DFT results

When quadruple perovskite CaCu$_{3}$Mn$_{4}$O$_{12}$ is calculated with r2SCAN+U, the other spins edge below the valence band top is 0.45 eV and the other spins edge above the conduction band bottom is 1.38 eV.
When rhombohedral Np3 O12 Rb2 Ru1 in R$\bar{3}$m is calculated with r2SCAN meta-GGA, the states at Fermi level with spin-orbit coupling is 0.11 per eV per atom.
We ran r2SCAN meta-GGA on monoclinic As1 Cu1 Hf2 in P2$_{1}$/m and found that its electrons per atom (filled shells, As 4p) is 3.8 and its band centre from the Fermi level (filled shells, As 4p) is -4.53 eV.
When half-Heusler titanium nickel tin in F$\bar{4}$3m (calculated at 600 K) is calculated with r2SCAN meta-GGA, the lattice thermal conductivity is 8.5 W/(m K), the isotopically pure lattice thermal conductivity is 8.7 W/(m K), the lattice thermal conductivity in 100 nm grains is 5.5 W/(m K), the lattice thermal diffusivity is 3.6 mm²/s, the isochoric heat capacity is 2.37 MJ/(m³ K) and the heat capacity weighted anharmonic linewidth percent of frequency is 1.2.